Simulation summary

MoReTe4 (P-6m2)
functional: rev-vdW-DF2
volume of the unit cell (Z = 1): 152.9 Å³

rock-salt MgS (Fm-3m)
functional: r2SCAN+D3(BJ)-ATM
unit-cell volume (Z = 4): 138.8 Å³